Sr3SiO5 [I4/mcm] was studied in r²SCAN, where its enthalpy of formation equals -3.2 eV atom⁻¹.

InSnSb [R3m] was studied in r²SCAN, where its enthalpy of formation equals 0.0 eV atom⁻¹.

Within r²SCAN, CaF2-type NiSi₂ is found to have an enthalpy of formation of -0.4 eV atom⁻¹. When NiSi2 (Fm-3m) is measured, the formation enthalpy is -94.2 kJ/mol (298 K).

Within r²SCAN, LiCaMgSiN₃ [C2/m, no. 12] is found to have an enthalpy of formation of -1.2 eV atom⁻¹.

Within MS0, LaCu₂Al [P6₃/mmc, no. 194] is found to have an enthalpy of formation of -0.4 eV atom⁻¹.

Within r2SCAN+U, Ce₃NpO₈ [R3̄m, no. 166] is found to have an enthalpy of formation of -3.7 eV atom⁻¹.

YRh2Zn3 [P6/mmm] was studied in DFT-LDA, where its enthalpy of formation equals -0.5 eV atom⁻¹.

α-Al₂O₃ [R3̄c, no. 167] was studied in HSE, where its enthalpy of formation equals -3.2 eV atom⁻¹. As measured, it has a formation enthalpy of -1669.8 kJ/mol (α, 298 K).

Within r²SCAN, Ti3Rh5 [Cmmm] is found to have an enthalpy of formation of -0.8 eV atom⁻¹.

Ra2PuTiO6 [Fm-3m] was studied in r²SCAN, where its enthalpy of formation equals -3.3 eV atom⁻¹.

Sc₂AlSi₂ [P4/mbm, no. 127] was studied in r²SCAN, where its enthalpy of formation equals -0.7 eV atom⁻¹.

Within PET-OMat-S (machine-learned potential), Co₂Pt₅Pd₃Si₅ [R3m, no. 160] is found to have an enthalpy of formation of -0.2 eV atom⁻¹.